With the study of doping limits (r2SCAN, against HSE06's band edges), we obtain for CaCu₂O₂ (I4₁/amd) a depth of the n-type pinning level below the bottom of the conduction band of 1.78 eV.
Calculations on pyrochlore Cd₂O₇Ta₂ with the study of doping limits (r2SCAN, against HSE06's band edges) yield a depth of the n-type pinning level below the bottom of the conduction band of -0.31 eV and a p-type doping limit relative to the valence band maximum of 1.61 eV.